Computed values

formula & symmetry & case & functional & remark & result \\
\hline
Sr$_{2}$RhIrSi$_{2}$ & P-4m2, No. 115 & - & r²SCAN+rVV10 & - & width of hyperbolic range 0.00 eV; mean interband ε2 from 800 to 2500 nm 17 \\
CaAu$_{2}$F$_{12}$ & C2, No. 5 & mobile holes (h⁺) & HSE06 with spin–orbit coupling & The holes are so heavy that they may hop rather than move in bands, which the calculation assumes & Seebeck coefficient at 900 K (doping 1e+18 per cm³) 867 μV/K; Seebeck coefficient at 900 K (doping 1e+19 per cm³) 668 μV/K; Seebeck coefficient at 900 K (doping 1e+20 per cm³) 470 μV/K; Seebeck coefficient at 900 K (doping 1e+21 per cm³) 268 μV/K \\
Ga$_{4}$AlSb$_{5}$ & Cm, No. 8 & neutral Sb vacancy (V$_{\mathrm{Sb}}$) (site 3 of 5), pure-element reservoirs, 30-atom supercell & DFT (LDA) & doubtful: it includes the strain energy of another functional's geometry & formation energy 3.12 eV \\
AgCl & R3m, No. 160 & Se substituting for Cl (Se$_{\mathrm{Cl}}$) (site 2 of 4), substituted fraction x = 1/16 & N12 & doubtful: the moment doesn't fit the electron count, so bands are partly filled on this k-mesh & net spin moment of the cell 0.778 μB; largest spin moment on one atom 0.226 μB \\
Fm-3m TiN(100) on I41/amd YPO4(110) & - & - & r²SCAN+rVV10 & - & shortest distance across 2.21 Å; interface dipole -0.462 eV \\
CuBSe$_{2}$ & Pna2$_{1}$, No. 33 & - & DFT (r2SCAN) & - & mean Bader basin volume (Cu) 14.1 Å³; mean Bader basin volume (B) 7.2 Å³; mean Bader basin volume (Se) 23.3 Å³ \\
BaSeS$_{2}$ & P-42$_{1}$m, No. 113 & mobile holes (h⁺) & r²SCAN with spin–orbit coupling & - & highest power factor over relaxation time (300 K) 10 ×10¹⁰ W/(m K² s); highest power factor over relaxation time (600 K) 28 ×10¹⁰ W/(m K² s); highest power factor over relaxation time (900 K) 36 ×10¹⁰ W/(m K² s) \\
WFe$_{4}$Zn & F-43m, No. 216 & - & DFT (r2SCAN) & - & reflectance (450 nm) 58 %; reflectance (550 nm) 57 %; reflectance (633 nm) 53 %; reflectance (650 nm) 53 % \\
BaSr$_{2}$Mg & P4/mmm, No. 123 & - & hybrid DFT (HSE06) & - & lowest optical phonon at the zone centre (negative if imaginary) 42.92 cm⁻¹ \\
Ba4Zr3O10 & I4/mmm & K on Ba's site, site 4e at 0 0 0.3 & r²SCAN with HSE06 band edges & - & unpaired electrons (charge +1) 0.00; unpaired electrons (charge 0) 1; unpaired electrons (charge -1) 0.00 \\
Fr2GeS3 & C2/m & - & hybrid DFT (HSE06) & - & calculated least direct gap 3.60 eV; calculated band gap with spin-orbit coupling 3.48 eV; calculated least direct gap with spin-orbit coupling 3.56 eV \\
HfZrO$_{4}$ & Pc, No. 7 & Si–Mg defect pair (Si$_{\mathrm{Hf}}$–Mg$_{\mathrm{Hf}}$), ordered alloy structure & hybrid DFT (HSE06) & some electrons of Mg_Hf–Si_Hf(-4) may be the host's own; Mg_Hf–Si_Hf(-4) may not be converged & metastable transition level above valence band (-3/-4) 5.19 eV; metastable transition level below conduction band (-3/-4) 0.39 eV \\